First-principles data

Task: estimate the DFT (PBE) result for Y2O3 (R-3c).
Answer: unit-cell volume (hexagonal axes) 443.3 Å³ and number of atoms in the cell 30

Task: estimate the r2SCAN+D3(BJ) result for H3SBr (R3m) (remark: doubtful: it relaxed to a cell whose proportions differ from the given one's by over 8%).
Answer: unit-cell volume (hexagonal axes, 15 atoms) 222.9 Å³

Task: estimate the vdW-DF-C09 result for ZrS2Br2 (C2/m).
Answer: unit-cell volume (20 atoms) 502.0 Å³

Q: What does DFT (PBEsol) give for Zn2CdMg4STe6 (Cm)?
A: The unit-cell volume (Z = 2) is 844.4 Å³ and the volume per atom is 30.16 Å³.

Q: What does r2SCAN meta-GGA give for Fe4CeB4 (P42/n)?
A: The unit-cell volume is 190.3 Å³, the number of formula units Z is 2 and the volume per atom is 10.57 Å³.

Task: estimate the MACE-MPA-0 (machine-learned potential) result for RbCsI2O6 (Pm).
Answer: unit-cell volume 210.6 Å³ and number of formula units Z 1

Q: What does DFT (PBEsol) give for rock-salt HfN (Fm-3m)?
A: The unit-cell volume is 90.94 Å³ and the number of formula units Z is 4.

Task: estimate the DFT (PBE) result for HfZrO4 (I41/a).
Answer: unit-cell volume 273.6 Å³, number of atoms in the cell 24 and volume per atom 11.40 Å³

Task: estimate the HSE06 hybrid DFT result for NbP2 (P6/mmm).
Answer: unit-cell volume (3 atoms) 43.25 Å³

Q: What does r2SCAN meta-GGA give for Li7N2I (R3m)?
A: The unit-cell volume (hexagonal axes, 60 atoms) is 825.6 Å³ and the volume per atom is 13.76 Å³.

Task: estimate the DFT (PBEsol) result for V3HfN4 (P4/mmm).
Answer: unit-cell volume 74.93 Å³ and number of formula units Z 1

Q: What does HISS give for LaRh2NiB (P4/mmm)?
A: The unit-cell volume is 72.92 Å³ and the number of formula units Z is 1.